Within DFT (r2SCAN), Rh2Ir7Pt (P-1, triclinic) is found to have a field gradient Vzz (Rh) of -0.50 ×10²¹ V/m².

Within r²SCAN+rVV10, Fr6I5Br (C2/m, monoclinic) is found to have a field gradient Vzz (Br) of 0.36 ×10²¹ V/m², a field gradient's asymmetry (Br) of 0.14, a quadrupole coupling size (Br) of 2.68 MHz and a highest NQR line (Br) of 1.35 MHz.

SbAsSe3 (P21/m, monoclinic) was studied in r²SCAN+rVV10, where its field gradient Vzz (Sb) equals -19.1 ×10²¹ V/m², its field gradient's asymmetry (Sb) equals 0.05, its quadrupole coupling size (Sb) equals 250 MHz, its highest NQR line (Sb) equals 75.0 MHz, its field gradient Vzz (As) equals -8.51 ×10²¹ V/m² and its field gradient's asymmetry (As) equals 0.34.

ordered CaSe0.25S0.75 (P2/c, monoclinic) was studied in DFT (r2SCAN), where its field gradient Vzz (Se) equals 0.58 ×10²¹ V/m² and its field gradient's asymmetry (Se) equals 0.72.

Within DFT (r2SCAN), NaAgPtF6 (P-31c, trigonal) is found to have a field gradient Vzz (F) of 21.3 ×10²¹ V/m² and a field gradient's asymmetry (F) of 0.16.

Within DFT (r2SCAN), SrCu4SbP2 (P4/mmm) is found to have a field gradient Vzz (Sr) of -0.25 ×10²¹ V/m², a field gradient's asymmetry (Sr) of 0.00, a quadrupole coupling size (Sr) of 1.87 MHz, a highest NQR line (Sr) of 0.311 MHz, a field gradient Vzz (Cu) of -3.44 ×10²¹ V/m² and a field gradient's asymmetry (Cu) of 0.04.

Within DFT (r2SCAN), CuSc7S5 (Cmcm, orthorhombic) is found to have a field gradient Vzz (Cu) of -3.37 ×10²¹ V/m², a field gradient's asymmetry (Cu) of 0.13, a quadrupole coupling size (Cu) of 17.9 MHz and a highest NQR line (Cu) of 8.98 MHz.

Na2CoCuH6 (P-3m1, trigonal) was studied in DFT (r2SCAN), where its field gradient Vzz (Na) equals 1.20 ×10²¹ V/m², its field gradient's asymmetry (Na) equals 0.00, its quadrupole coupling size (Na) equals 3.01 MHz, its highest NQR line (Na) equals 1.51 MHz, its field gradient Vzz (Co) equals 1.97 ×10²¹ V/m² and its field gradient's asymmetry (Co) equals 0.00.

Within r²SCAN+rVV10, LiYIn2Cl6 (P21/c, monoclinic) is found to have a field gradient Vzz (In) of 1.60 ×10²¹ V/m², a field gradient's asymmetry (In) of 0.75, a quadrupole coupling size (In) of 29.9 MHz and a highest NQR line (In) of 4.74 MHz.

Within DFT (r2SCAN), Co3Ni2Ir3 (C2/m) is found to have a field gradient Vzz (Ni) of 1.13 ×10²¹ V/m², a quadrupole coupling size (Ni) of 4.44 MHz and a highest NQR line (Ni) of 2.22 MHz.

LaMgCo (Cmcm, orthorhombic) was studied in DFT (r2SCAN), where its field gradient Vzz (La) equals -6.48 ×10²¹ V/m², its field gradient's asymmetry (La) equals 0.24, its quadrupole coupling size (La) equals 32.3 MHz, its highest NQR line (La) equals 6.88 MHz, its field gradient Vzz (Mg) equals -0.63 ×10²¹ V/m² and its field gradient's asymmetry (Mg) equals 0.14.

Cs2MoI2Cl4 (I4/mmm, tetragonal) was studied in r²SCAN+U+rVV10, where its field gradient Vzz (Cl) equals 11.0 ×10²¹ V/m², its field gradient's asymmetry (Cl) equals 0.62, its quadrupole coupling size (Cl) equals 21.8 MHz and its highest NQR line (Cl) equals 11.6 MHz.